{"formula": "KPdCr2O8", "sg": "P-3, no. 147", "xc": "DFT (r2SCAN)", "distance to the next valence band of its spin [eV]": 0.90}
{"formula": "Tl2AgBr2Cl2", "sg": "Pmm2", "xc": "r2SCAN+rVV10", "distance to the next valence band of its spin [eV]": 0.26}
{"formula": "Gd5O4(TeO3)2Cl3", "sg": "C2/m, no. 12", "xc": "DFT (r2SCAN)", "distance to the next valence band of its spin [eV]": 0.10}
{"formula": "NaCoAsCl6", "sg": "P312, no. 149", "xc": "r2SCAN+U", "distance to the next valence band of its spin [eV]": 0.09}
{"formula": "RbAuNpTe3", "sg": "Cmcm, no. 63", "xc": "r2SCAN+rVV10", "distance to the next valence band of its spin [eV]": 0.00}
{"formula": "Li3Mn2CrO6", "sg": "C2/m, no. 12", "xc": "r2SCAN+U", "distance to the next valence band of its spin [eV]": 0.06}
{"formula": "CsAgFe2Br8", "sg": "P-3, no. 147", "xc": "r2SCAN+U+rVV10", "distance to the next valence band of its spin [eV]": 0.00}
{"formula": "CsMnBr3", "sg": "P6_3/mmc, no. 194", "xc": "r2SCAN+U+rVV10", "distance to the next valence band of its spin [eV]": 0.00}
{"formula": "K2CdNpSe4", "sg": "P2/m, no. 10", "xc": "r2SCAN+rVV10", "distance to the next valence band of its spin [eV]": 0.23}
{"formula": "Bi3MnO7", "sg": "Pm", "xc": "r2SCAN+U", "distance to the next valence band of its spin [eV]": 0.00}
{"formula": "SrAg5F8", "sg": "I-4m2, no. 119", "xc": "DFT (r2SCAN)", "distance to the next valence band of its spin [eV]": 0.03}
{"formula": "FeRhI6", "sg": "P-31m", "xc": "r2SCAN+U+rVV10", "distance to the next valence band of its spin [eV]": 0.00}